Computed values

Compound & Symmetry & Theory & Result \\
\hline
Li₂GaVO₄ & I4̄, #82 & r²SCAN & conventional cell volume 176.4 Å³; number of formula units Z 2 \\
Zr₂O & P3̄1m, #162 & r²SCAN & volume of the conventional unit cell (Z = 3) 143.0 Å³; volume per atom 15.89 Å³ \\
Sn6O & P-31m & GFN1-xTB (tight binding) & unit cell volume 126.5 Å³; number of formula units Z 1 \\
SnSiSe4 & P-3m1 & DFT-LDA & volume of the unit cell (12 atoms) 508.1 Å³ \\
TaHfCN & P3m1 & DFT-LDA & volume of the unit cell 45.34 Å³; number of atoms in the cell 4 \\
Y₂AlN₃ & C2/m, #12 & GGA-PBE & volume of the conventional unit cell 315.8 Å³; number of formula units Z 4 \\
Si5Ge4Sn & Imm2 & GFN1-xTB (tight binding) & unit cell volume (20 atoms) 474.7 Å³; volume per atom 23.74 Å³ \\
SrH₂PbO₂Br₂ & Cm, #8 & rMS-RPBEl & volume of the unit cell 339.5 Å³; number of formula units Z 2; volume per atom 21.22 Å³ \\